Simulation summary

When PdTe(0001) on a tetragonal MoO₂(101) substrate is calculated with r²SCAN+rVV10, the d_min (film–substrate) is 2.63 Å.
When TaSe₃(001) on a Bi₂O₂Se(103) substrate is calculated with r²SCAN+rVV10, the d_min (film–substrate) is 2.45 Å.
We ran r²SCAN+rVV10 on PrCd(111) on a rhombohedral MoS₂(0001) substrate and found that its d_min (film–substrate) is 2.91 Å and its interface dipole is -2.17 eV.
When P-43m Cu3TaS4(100) on I41/a BaWO4(001) is calculated with r²SCAN+rVV10, the d_min (film–substrate) is 2.00 Å.
When NiAs(10-11) on a BaWO₄(001) substrate is calculated with r²SCAN+rVV10, the d_min (film–substrate) is 1.95 Å and the interface dipole is 0.979 eV.
We ran r²SCAN+rVV10 on CuTe(001) on a hexagonal CdSe(11-20) substrate and found that its d_min (film–substrate) is 3.57 Å and its interface dipole is -0.235 eV.
When NiMnSb(111) on a LaSeF(0001) substrate is calculated with r²SCAN+rVV10, the d_min (film–substrate) is 2.38 Å and the interface dipole is -1.04 eV.
We ran r²SCAN+rVV10 on P4/mmm NbRu(101) on I41md NbAs(001) and found that its d_min (film–substrate) is 2.45 Å.